Computed values

According to PBE, HfSiO4 [C2] has a volume of the conventional unit cell (24 atoms) of 473.1 Å³.
At the r²SCAN level, La4Ru3 [I-43d] shows a unit cell volume (28 atoms) of 696.4 Å³ and a volume per atom of 24.87 Å³.
According to PBEsol, Ti3Pb [P63/mmc] has a unit cell volume of 143.1 Å³ and a number of atoms in the cell of 8.
At the PBEsol level, CrAg3Se4 [P-43m] shows a cell volume of 224.2 Å³ and a number of atoms in the cell of 8.
At the AM05 level, Ta2RuCu [I4/mmm] shows a conventional cell volume (Z = 2) of 119.2 Å³ and a volume per atom of 14.90 Å³.
At the HSE06 level, RbCaH3 [Pm-3m] shows a cell volume (Z = 1) of 92.98 Å³.
At the HSE06 level, MnCN2 [Fdd2] shows a volume of the conventional unit cell (32 atoms) of 472.0 Å³ and a volume per atom of 14.75 Å³.
According to rev-vdW-DF2, WS2 [R-3m] has a unit cell volume (hexagonal axes, 9 atoms) of 159.6 Å³.